Simulation summary

When a Pt-on-La substitution (Pt_La) in glassy La0.4O0.6 is calculated with HSE06 (remark: this method failed its lab check; a learned potential made the glass), the standard deviation of the (+1/0) trap level above E_V among sites is 0.85 eV, the standard deviation of the (0/-1) trap level above E_V among sites is 0.13 eV, the standard deviation of the (-1/-2) trap level above E_V among sites is 0.27 eV, the standard deviation of the (-2/-3) trap level above E_V among sites is 0.15 eV, the standard deviation of the (+1/-1) trap level above E_V among sites is 0.45 eV and the standard deviation of the (-1/-3) trap level above E_V among sites is 0.14 eV.
We ran HSE06 on an O self-interstitial (O_i) in glassy Al0.25Hf0.125O0.625 (remark: this method failed its lab check; a learned potential made the glass; the carrier often lies away from the defect) and found that its standard deviation of the (+1/0) trap level above E_V among sites is 0.31 eV.
When a Cl-on-O substitution (Cl_O) in glassy Zn0.2Sn0.2O0.6 is calculated with HSE06 (remark: this method failed its lab check; a learned potential made the glass; only 3 of 6 sites gave a value), the standard deviation of the (0/-1) trap level above E_V among sites is 0.66 eV.
When B at an interstitial site (B_i) in glassy Hf0.1818Si0.1818N0.1818O0.4545 is calculated with HSE06 (remark: this method failed its lab check in oxides; a learned potential made the glass), the standard deviation of the (+3/+2) trap level above E_V among sites is 0.43 eV, the standard deviation of the (+2/+1) trap level above E_V among sites is 0.52 eV and the standard deviation of the (+3/+1) trap level above E_V among sites is 0.39 eV.
We ran HSE06 on Cu at an interstitial site (Cu_i) in glassy La0.2Al0.2O0.6 (remark: this method failed its lab check; a learned potential made the glass) and found that its standard deviation of the (+2/+1) trap level above E_V among sites is 0.48 eV, its standard deviation of the (+1/0) trap level above E_V among sites is 0.14 eV, its standard deviation of the (0/-1) trap level above E_V among sites is 0.23 eV and its standard deviation of the (+1/-1) trap level above E_V among sites is 0.11 eV.